Simulation summary

Compound	Symmetry	Method	Result
Ni3Cu	Cmmm, No. 65	EAM (force field)	unit cell volume (Z = 2) 88.93 Å³
Zr3N	R-3c, No. 167	r²SCAN	cell volume V (hexagonal axes, Z = 6) 438.0 Å³
In2Sc4AlN7	Imm2	GGA-PBE	cell volume (28 atoms) 324.5 Å³
Ga2Al2P3As	Amm2	PET-OMAD-S+D3(BJ) (machine-learned potential)	cell volume (16 atoms) 325.2 Å³; volume per atom 20.32 Å³
Mg2Zr	P4/nmm, No. 129	r²SCAN	unit-cell volume 135.9 Å³; number of formula units Z 2
CeBiFe2O6	Pc, No. 7	r2SCAN+U	cell volume (Z = 2) 242.4 Å³
Ag2ZnGeS2Te2	Fmm2, No. 42	HSE	unit cell volume (32 atoms) 835.0 Å³
In8Sn3Bi2	C2/m, No. 12	r²SCAN	unit cell volume (Z = 2) 743.1 Å³